Compound & Symmetry & System & Functional & Result \\
\hline
hexagonal TiC6 & #191 & double counting: fixed, bands: r2scan, kelvin: 600 & r2SCAN+DMFT at 600 K with a fixed double counting & share of the density of states projected onto magnetic ions at the poorer gap edge in dynamical mean-field theory (0 if there is no gap or a wide band sets it) 0.00 % \\
tetragonal Mn3Pt & #115 & double counting: fixed, kelvin: 600 & PBEsol+DMFT at 600 K with a fixed double counting & share of the density of states projected onto magnetic ions at the poorer gap edge in dynamical mean-field theory (0 if there is no gap or a wide band sets it) 0.00 %; mean long-time local moment on manganese in dynamical mean-field theory 3.60 μB \\
monoclinic La2Co3Ru & #12 & j: 0.2, double counting: fixed, bands: r2scan, kelvin: 600 & r2SCAN+DMFT at 600 K with J = 0.2 eV and a fixed double counting & share of the density of states projected onto magnetic ions at the poorer gap edge in dynamical mean-field theory (0 if there is no gap or a wide band sets it) 0.00 % \\
orthorhombic Sc2Mn3Co & #63 & double counting: fixed, bands: pbesol, kelvin: 600 & PBEsol+DMFT at 600 K with a fixed double counting & share of the density of states projected onto magnetic ions at the poorer gap edge in dynamical mean-field theory (0 if there is no gap or a wide band sets it) 0.00 % \\
orthorhombic HfMoN2 & #62 & - & PBEsol+DMFT at 600 K & share of the density of states projected onto magnetic ions at the poorer gap edge in dynamical mean-field theory (0 if there is no gap or a wide band sets it) 0.00 % \\
orthorhombic Y3RuO7 & #20 & - & PBEsol+DMFT at 600 K & share of the density of states projected onto magnetic ions at the poorer gap edge in dynamical mean-field theory (0 if there is no gap or a wide band sets it) 70 % \\
hexagonal Hf2MoMn3 & #194 & double counting: fixed, kelvin: 600 & PBEsol+DMFT at 600 K with a fixed double counting & share of the density of states projected onto magnetic ions at the poorer gap edge in dynamical mean-field theory (0 if there is no gap or a wide band sets it) 0.00 % \\
tetragonal Fe3Co4Al & #123 & - & r2SCAN+DMFT at 600 K with a fixed double counting & share of the density of states projected onto magnetic ions at the poorer gap edge in dynamical mean-field theory (0 if there is no gap or a wide band sets it) 0.00 %; mean long-time local moment on iron in dynamical mean-field theory 2.42 μB \\
tetragonal Ni4Pd5Cu & #83 & u: 4.0, double counting: fixed, bands: pbesol, kelvin: 600 & PBEsol+DMFT at 600 K with U = 4 eV and a fixed double counting & share of the density of states projected onto magnetic ions at the poorer gap edge in dynamical mean-field theory (0 if there is no gap or a wide band sets it) 0.00 % \\
V2GeN & P63/mmc & double counting: fixed, bands: pbesol, kelvin: 600 & PBEsol+DMFT at 600 K with a fixed double counting & share of the density of states projected onto magnetic ions at the poorer gap edge in dynamical mean-field theory (0 if there is no gap or a wide band sets it) 0.00 % \\
hexagonal Mn3Fe2Si3 & #193 & - & PBEsol+DMFT at 600 K with a fixed double counting & share of the density of states projected onto magnetic ions at the poorer gap edge in dynamical mean-field theory (0 if there is no gap or a wide band sets it) 0.00 %; mean long-time local moment on manganese in dynamical mean-field theory 2.40 μB \\
orthorhombic Nb4V2Si5 & #72 & - & PBEsol+DMFT at 600 K with a fixed double counting & share of the density of states projected onto magnetic ions at the poorer gap edge in dynamical mean-field theory (0 if there is no gap or a wide band sets it) 0.00 % \\